Formula	Space group	Case	Functional	Remark	Result
carbon	Fd-3m, no. 227	H_i–N_C	HSE06	-	transition level above valence band (+1/0) 0.81 eV; transition level below conduction band (+1/0) 4.49 eV
Y2SeH4	R-3m, no. 166	-	r²SCAN	without LO-TO splitting	highest zone-center phonon 1213 cm⁻¹
Ba4S3O	P-43m, no. 215	-	PBEsol	-	electron effective mass 0.39 electron masses
Bi3CoO7	Ama2, no. 40	at 600 kelvin	r²SCAN+U	-	lattice thermal conductivity within one 100 nm grain (a) 1.6 W/(m K); lattice thermal conductivity within one 100 nm grain (b) 1.2 W/(m K); lattice thermal conductivity within one 100 nm grain (c) 0.97 W/(m K)
C3H6N8O3	P21/c	-	r²SCAN+rVV10	-	distance to the next valence band 0.00 eV
SrMgAuGa	R3m, no. 160	-	MACE-MPA-0 (machine-learned potential)	-	lowest optical phonon at the zone centre (negative if imaginary) 27.53 cm⁻¹
La3Rh4Ge4	Immm, no. 71	-	r²SCAN	-	formation energy -1.01 eV per atom
ZnGeAsP	Cc	Ge vacancy, in the growth that favours it most	r²SCAN with HSE06 band edges	-	formation energy with Fermi level at valence band top (charge 0) 1.66 eV; formation energy with Fermi level at valence band top (charge -1) 3.11 eV; formation energy with Fermi level at valence band top (charge -2) 4.28 eV; formation energy with Fermi level at valence band top (charge -3) 5.66 eV; formation energy with Fermi level at valence band top (charge -4) 7.03 eV
C10H10Cl4N2Pt	C2/m, no. 12	P = 3 GPa	r²SCAN+D3(BJ)	-	lowest optical phonon at the zone centre (negative if imaginary) 67.43 cm⁻¹
ordered InAs0.75P0.25 (001)	Pmm2, no. 25	In-terminated, with AsP beneath, from the bulk band edges	r²SCAN+rVV10	-	surface ionization energy 4.53 eV
cubic spinel Zn2GeO4	Fd-3m	interstitial H	the study of a defect (r²SCAN, against HSE06's band edges)	-	defect's formation energy in mid-gap, under the growth that favours it 0.38 eV
SmMn2Ge2	I4/mmm, no. 139	-	r²SCAN	-	plasma frequency 1.68 eV; rms Fermi velocity 1.93 ×10⁵ m/s; resistivity times mean free path 38.7 ×10⁻¹⁶ Ω m²; lowest plasma frequency 1.56 eV; highest plasma frequency 1.90 eV; resistivity times mean free path along best axis 36.5 ×10⁻¹⁶ Ω m²